Calculated properties

harmonic phonons in HSE06 (as a correction to r2SCAN's) predicts that orthorhombic MgNb2O6 (No. 60) has a ⟨ωph⟩ (HSE06) of 395 1/cm, a harmonic ZPVE at the HSE06 level of 73.5 meV/atom, a minimum phonon frequency over cell-doubling q-points from HSE06 (negative values denote imaginary frequencies) of 43 1/cm, a highest HSE06 phonon frequency of 931 1/cm, a HSE06 rms displacement of Mg along one axis at 0 K of 0.0519 Å and a ⟨F⟩_Mg (HSE06) of 134 N/m.